We ran r2SCAN on orthorhombic LiZn(SO4)F (lithium zinc fluorosulfate) (Pnma) and found that its mean atoms-in-molecules (AIM) charge on Li is 0.92 e, its mean atoms-in-molecules (AIM) charge on Zn is 1.50 e, its mean atoms-in-molecules (AIM) charge on S is 4.12 e, its mean atoms-in-molecules (AIM) charge on O is -1.43 e and its mean atoms-in-molecules (AIM) charge on F is -0.81 e.

We ran r2SCAN on hexagonal Al1 Nb1 Rh1 (P63/mmc) and found that its mean atoms-in-molecules (AIM) charge on Nb is 0.76 e, its mean atoms-in-molecules (AIM) charge on Rh is -2.18 e and its mean atoms-in-molecules (AIM) charge on Al is 1.41 e.

We ran r2SCAN+rVV10 on monoclinic C14H14FeO7 (P21) and found that its mean atoms-in-molecules (AIM) charge on Fe is 0.88 e, its mean atoms-in-molecules (AIM) charge on H is 0.06 e, its mean atoms-in-molecules (AIM) charge on C is 0.46 e and its mean atoms-in-molecules (AIM) charge on O is -1.17 e.

When orthorhombic Co1 Ir6 Rh5 (Immm) is calculated with r2SCAN, the mean atoms-in-molecules (AIM) charge on Co is 0.57 e, the mean atoms-in-molecules (AIM) charge on Rh is 0.09 e and the mean atoms-in-molecules (AIM) charge on Ir is -0.17 e.